When LaMgSi (P4/nmm) is calculated with r2SCAN, the magnitude of the Mg quadrupole coupling constant is 2.42 MHz, the maximum magnesium nuclear quadrupole resonance (NQR) frequency is 0.725 MHz, the principal component of the electric field gradient at the silicon site is 1.84 ×10²¹ V/m² and the ηQ(Si) is 0.00.

When Th6TcIn2 (P-62m) is calculated with r2SCAN, the magnitude of the In quadrupole coupling constant is 245 MHz and the maximum indium nuclear quadrupole resonance (NQR) frequency is 40.9 MHz.

When AlFe6Zn2 (C2/m) is calculated with r2SCAN, the magnitude of the Al quadrupole coupling constant is 5.41 MHz and the maximum aluminum nuclear quadrupole resonance (NQR) frequency is 1.62 MHz.

When Au3Ba2GaSb4 (P-4m2) is calculated with r2SCAN+rVV10, the magnitude of the Ga quadrupole coupling constant is 21.4 MHz and the maximum gallium nuclear quadrupole resonance (NQR) frequency is 10.7 MHz.

When Tl3Cr2HfS6 (C2/m) is calculated with r2SCAN, the magnitude of the Hf quadrupole coupling constant is 318 MHz and the maximum hafnium nuclear quadrupole resonance (NQR) frequency is 68.0 MHz.

When Na3Tm3ZrS8 (R-3m) is calculated with r2SCAN, the magnitude of the Zr quadrupole coupling constant is 3.97 MHz and the maximum zirconium nuclear quadrupole resonance (NQR) frequency is 1.19 MHz.

We ran r2SCAN on Ga2IrPdSr (P4/nmm) and found that its magnitude of the Pd quadrupole coupling constant is 124 MHz and its maximum palladium nuclear quadrupole resonance (NQR) frequency is 37.3 MHz.

We ran r2SCAN on GeInO6Ta (P-31c) and found that its magnitude of the Ge quadrupole coupling constant is 2.07 MHz, its maximum germanium nuclear quadrupole resonance (NQR) frequency is 0.346 MHz, its principal component of the electric field gradient at the tantalum site is 19.8 ×10²¹ V/m², its ηQ(Ta) is 0.00, its magnitude of the Ta quadrupole coupling constant is 1519 MHz and its maximum tantalum nuclear quadrupole resonance (NQR) frequency is 326 MHz.

We ran r2SCAN+rVV10 on ClLaS (P21/c) and found that its magnitude of the S quadrupole coupling constant is 0.993 MHz, its maximum sulfur nuclear quadrupole resonance (NQR) frequency is 0.503 MHz, its principal component of the electric field gradient at the chlorine site is -3.85 ×10²¹ V/m², its ηQ(Cl) is 0.86, its magnitude of the Cl quadrupole coupling constant is 7.61 MHz and its maximum chlorine nuclear quadrupole resonance (NQR) frequency is 4.25 MHz.

When AlHfInSc (P4mm) is calculated with r2SCAN, the magnitude of the Hf quadrupole coupling constant is 913 MHz, the maximum hafnium nuclear quadrupole resonance (NQR) frequency is 196 MHz, the principal component of the electric field gradient at the indium site is -13.8 ×10²¹ V/m², the ηQ(In) is 0.00, the magnitude of the In quadrupole coupling constant is 258 MHz and the maximum indium nuclear quadrupole resonance (NQR) frequency is 42.9 MHz.

We ran r2SCAN+U+rVV10 on Br5CuMnTl2 (Cmc21) and found that its magnitude of the Mn quadrupole coupling constant is 13.5 MHz and its maximum manganese nuclear quadrupole resonance (NQR) frequency is 3.63 MHz.

When CuIO2Sr2 (R-3m) is calculated with r2SCAN, the magnitude of the Cu quadrupole coupling constant is 54.3 MHz, the maximum copper nuclear quadrupole resonance (NQR) frequency is 27.1 MHz, the principal component of the electric field gradient at the oxygen site is 5.39 ×10²¹ V/m², the ηQ(O) is 0.00, the magnitude of the O quadrupole coupling constant is 3.34 MHz and the maximum oxygen nuclear quadrupole resonance (NQR) frequency is 1.00 MHz.

When Ag6BaZn2 (P4/mmm) is calculated with r2SCAN, the magnitude of the Zn quadrupole coupling constant is 6.15 MHz and the maximum zinc nuclear quadrupole resonance (NQR) frequency is 1.85 MHz.

When Ba6N6ORe2 (R-3) is calculated with r2SCAN, the magnitude of the Re quadrupole coupling constant is 3414 MHz, the maximum rhenium nuclear quadrupole resonance (NQR) frequency is 1024 MHz, the principal component of the electric field gradient at the oxygen site is 0.19 ×10²¹ V/m², the ηQ(O) is 0.00, the magnitude of the O quadrupole coupling constant is 0.115 MHz and the maximum oxygen nuclear quadrupole resonance (NQR) frequency is 0.035 MHz.

We ran r2SCAN on BaGaIn2Sn (Imm2) and found that its magnitude of the Ga quadrupole coupling constant is 21.8 MHz, its maximum gallium nuclear quadrupole resonance (NQR) frequency is 12.0 MHz, its principal component of the electric field gradient at the tin site is 3.39 ×10²¹ V/m² and its ηQ(Sn) is 0.73.

When F6LiNaZn2 (C2/c) is calculated with r2SCAN, the magnitude of the Li quadrupole coupling constant is 0.097 MHz, the maximum lithium nuclear quadrupole resonance (NQR) frequency is 0.053 MHz, the principal component of the electric field gradient at the zinc site is -4.56 ×10²¹ V/m², the ηQ(Zn) is 0.89, the magnitude of the Zn quadrupole coupling constant is 13.5 MHz and the maximum zinc nuclear quadrupole resonance (NQR) frequency is 3.63 MHz.

We ran r2SCAN on N8Sr4Th3Zr (R-3m) and found that its magnitude of the Zr quadrupole coupling constant is 13.5 MHz and its maximum zirconium nuclear quadrupole resonance (NQR) frequency is 4.05 MHz.

When C12H6N4O2S2 (P21/c) is calculated with r2SCAN+rVV10, the magnitude of the S quadrupole coupling constant is 28.1 MHz and the maximum sulfur nuclear quadrupole resonance (NQR) frequency is 14.6 MHz.

We ran r2SCAN on LaO6TeTi (P312) and found that its magnitude of the O quadrupole coupling constant is 5.10 MHz and its maximum oxygen nuclear quadrupole resonance (NQR) frequency is 1.51 MHz.

We ran r2SCAN on AlAu2CuZn (P21/m) and found that its magnitude of the Zn quadrupole coupling constant is 13.2 MHz, its maximum zinc nuclear quadrupole resonance (NQR) frequency is 3.89 MHz, its principal component of the electric field gradient at the aluminum site is -1.37 ×10²¹ V/m², its ηQ(Al) is 0.60, its magnitude of the Al quadrupole coupling constant is 4.84 MHz and its maximum aluminum nuclear quadrupole resonance (NQR) frequency is 1.37 MHz.

We ran r2SCAN on BiRuSb (P21/c) and found that its magnitude of the Bi quadrupole coupling constant is 583 MHz, its maximum bismuth nuclear quadrupole resonance (NQR) frequency is 91.7 MHz, its principal component of the electric field gradient at the antimony site is -25.2 ×10²¹ V/m², its ηQ(Sb) is 0.39, its magnitude of the Sb quadrupole coupling constant is 331 MHz and its maximum antimony nuclear quadrupole resonance (NQR) frequency is 96.5 MHz.

We ran r2SCAN on CCl2Eu2N2 (C2/m) and found that its magnitude of the Cl quadrupole coupling constant is 2.02 MHz and its maximum chlorine nuclear quadrupole resonance (NQR) frequency is 1.01 MHz.

We ran r2SCAN on Al4Cu4Sr3 (I-43m) and found that its magnitude of the Cu quadrupole coupling constant is 10.6 MHz, its maximum copper nuclear quadrupole resonance (NQR) frequency is 5.30 MHz and its principal component of the electric field gradient at the aluminum site is 0.02 ×10²¹ V/m².

When CrO6RuSr2 (C2/m) is calculated with r2SCAN+U, the magnitude of the Cr quadrupole coupling constant is 0.739 MHz, the maximum chromium nuclear quadrupole resonance (NQR) frequency is 0.403 MHz, the principal component of the electric field gradient at the ruthenium site is -0.23 ×10²¹ V/m², the ηQ(Ru) is 0.57, the magnitude of the Ru quadrupole coupling constant is 2.58 MHz and the maximum ruthenium nuclear quadrupole resonance (NQR) frequency is 0.732 MHz.

We ran r2SCAN+rVV10 on GaMnS5Sn2 (Cmc21) and found that its magnitude of the Ga quadrupole coupling constant is 4.27 MHz and its maximum gallium nuclear quadrupole resonance (NQR) frequency is 2.20 MHz.

We ran r2SCAN on Zr2Ti2GeSi (P4mm) and found that its magnitude of the Ge quadrupole coupling constant is 3.56 MHz, its maximum germanium nuclear quadrupole resonance (NQR) frequency is 0.594 MHz, its principal component of the electric field gradient at the silicon site is -0.61 ×10²¹ V/m² and its ηQ(Si) is 0.00.

We ran r2SCAN on Cu2Ga2Sc3 (Immm) and found that its magnitude of the Ga quadrupole coupling constant is 42.6 MHz and its maximum gallium nuclear quadrupole resonance (NQR) frequency is 22.0 MHz.

We ran r2SCAN+rVV10 on SrGaBi (Pnma) and found that its magnitude of the Ga quadrupole coupling constant is 25.5 MHz, its maximum gallium nuclear quadrupole resonance (NQR) frequency is 13.6 MHz, its principal component of the electric field gradient at the bismuth site is 65.3 ×10²¹ V/m², its ηQ(Bi) is 0.31, its magnitude of the Bi quadrupole coupling constant is 666 MHz and its maximum bismuth nuclear quadrupole resonance (NQR) frequency is 110 MHz.

When AgCa2NRu (P4/mmm) is calculated with r2SCAN, the magnitude of the Ru quadrupole coupling constant is 245 MHz, the maximum ruthenium nuclear quadrupole resonance (NQR) frequency is 73.5 MHz, the principal component of the electric field gradient at the silver site is 2.43 ×10²¹ V/m², the ηQ(Ag) is 0.00, the principal component of the electric field gradient at the nitrogen site is -5.41 ×10²¹ V/m² and the ηQ(N) is 0.00.

When In3Ir2RhY3 (P-62m) is calculated with r2SCAN, the magnitude of the In quadrupole coupling constant is 53.2 MHz and the maximum indium nuclear quadrupole resonance (NQR) frequency is 8.67 MHz.